Calculated properties

MACE-MPA-0 (machine-learned potential) gives ordered Sn0.125Si0.375Ge0.5 [Amm2, No. 38] a unit cell volume of 373.6 Å³ and a number of atoms in the cell of 16.
r2SCAN predicts that Ta5WC6 (tantalum tungsten carbide) [C2/m, No. 12] has a unit cell volume of 263.6 Å³ and a number of atoms in the cell of 24.
MACE-MPA-0 (machine-learned potential) gives Hf2NbO6 (hafnium niobium oxide) [P-3m1, No. 164] a unit cell volume (Z = 1) of 97.19 Å³.
r2SCAN+rVV10 gives ordered Hg0.25Cd0.75Te [I-42m, No. 121] a volume of the unit cell of 554.1 Å³, a number of atoms in the cell of 16 and a volume per atom of 34.63 Å³.
PBEsol predicts that CsCl-type LiPd [Pm-3m] has a unit cell volume of 25.40 Å³ and a number of formula units Z of 1.
HSE06 predicts that GaPON2 [C2/m, No. 12] has a cell volume of 187.0 Å³, a number of formula units Z of 4 and a volume per atom of 9.350 Å³.
r2SCAN gives Zr3RhC (zirconium rhodium carbide) [Cmcm, No. 63] a volume of the unit cell of 347.0 Å³ and a number of atoms in the cell of 20.
rVV10 predicts that WPt3S8 [C2/m] has a conventional cell volume (24 atoms) of 466.6 Å³.
rVV10 predicts that GaB2Sb2P [Amm2, No. 38] has a unit cell volume of 502.6 Å³ and a number of atoms in the cell of 24.
PBE predicts that the Tm-Co-Sn compound Tm2Co3Sn [P63/mmc, No. 194] has a volume of the unit cell (12 atoms) of 203.0 Å³.
PET-OMat-S (machine-learned potential) predicts that TaMoC2 (tantalum molybdenum carbide) [P-6m2, No. 187] has a conventional cell volume (4 atoms) of 43.87 Å³.
PET-OMat-S+D3(BJ) (machine-learned potential) gives Zn2GeHfO6 [R3, No. 146] a unit cell volume (hexagonal axes) of 325.3 Å³, a number of formula units Z of 3 and a volume per atom of 10.84 Å³.